Computed values

Within r²SCAN+U, with HSE06's ε∞, KMn6O12 (I4/m) is found to have a maximum phonon frequency ω_max at Γ (with NAC) of 801 cm^-1.
Within r²SCAN+U, with PBEsol+U's ε∞, Be19CrO20 (P-4m2) is found to have a maximum phonon frequency ω_max at Γ (with NAC) of 1099 cm^-1 and a width of the negative-permittivity region between 770 and 1250 cm⁻¹ of 249 cm^-1.